{"compound": "rocksalt GaN", "method": "BLYP", "calculated VBM–CBM gap [eV]": 0.27, "lab value": "GaN (P63mc): band gap 3.4 eV (bulk)"}
{"compound": "Hf3CuAu2Zn3", "space_group": "#189", "method": "r²SCAN", "calculated VBM–CBM gap [eV]": 0.00}